DFT results

Calculations on YCuW2O8 (space group P-1) with HSE06 hybrid DFT yield a calculated band gap of 2.38 eV.
Calculations on Cu2Au2Ga (space group Cmc2_1) with r2SCAN meta-GGA yield a mean Bader charge (Cu) of 0.21 e, a mean Bader charge (Au) of -0.50 e and a mean Bader charge (Ga) of 0.58 e.
Calculations on Rb4SiO4 (space group C2/c) with r2SCAN meta-GGA yield a calculated least direct gap of 3.29 eV.
Calculations on V6CrMn (space group Amm2) with r²SCAN + SOC yield a spin magnetisation of 0.18 T.
Calculations on MgCr2O4 (space group Cmcm) (for T = 300 K) with r²SCAN+U yield a frequency below which heat is carried (50%) of 99 cm-1 and a frequency below which heat is carried (90%) of 291 cm-1.
With r²SCAN+rVV10, we obtain for TlHfPS5 (space group P-1) a mean electron mass of 1.10 m_e.
Calculations on Cd2HgS2Te (space group Cm) with DFT-LDA yield a volume of 26.4 Å³/atom.
Calculations on Sr2Sc7Hf2In3C3O2 (space group P4mm) with r2SCAN meta-GGA yield a shear modulus of 56 GPa and a Young's modulus of 135 GPa.
Calculations on CoCuNiSi3 (space group R3m) with MS2 yield a density of states within about 0.4 eV of the Fermi level of 0.460 states/eV per atom.
Calculations on YPd6Cu6 (space group Immm) with r2SCAN meta-GGA yield an interband ε2 (3 eV) of 15 and an interband ε2 (5 eV) of 5.0.
When unstrained PdAl (cubic, Pm-3m) is measured, the density is 7.812 g/cm³ (phase stable above 1128 K, X-ray). With r2SCAN meta-GGA, we obtain for B2 PdAl (ε_biax = -1.2% in the (001) plane) (remark: doubtful: the k-mesh, or the interpolation on it, may be too coarse) a density of 7.833 g/cm³, a mean distance to the nearest neighbour of 2.639 Å, a shortest distance from Pd to its first shell of neighbours of 2.639 Å, a longest distance from Pd to its first shell of neighbours of 2.639 Å and a strain normal to the (001) plane of 1.952 %.
Calculations on Y6BiP2S3 (space group C2/m) with r2SCAN meta-GGA yield a colour CIELAB (L*) of 54, a colour CIELAB (a*) of -3, a colour CIELAB (b*) of -9 and a colour CIELAB (C*) of 9.
With HSE06 hybrid DFT, we obtain for Na2HgBr2I2 (space group P1) (cell parameters taken from Ag2HgBr2I2) a mean distance to the nearest neighbour of 2.769 Å and a mean distance from the Na site to its 4 nearest neighbours of 3.048 Å.
With HSE06 hybrid DFT, we obtain for MnCo3Fe2Ni2 (space group P-4m2) (cell parameters taken from MnCo3Pt2Ni2) a net moment of 2.16 μB/atom.
With r2SCAN meta-GGA, we obtain for La5Pd2Bi (space group I4/mcm) a site moments (Pd) of 0.03 μB.
Calculations on S on F's site in Rb2PdF6 (space group Fm-3m) with r²SCAN with HSE06 band edges yield a unpaired electrons (charge +1) of 2, a unpaired electrons (charge 0) of 1 and a unpaired electrons (charge -1) of 0.00.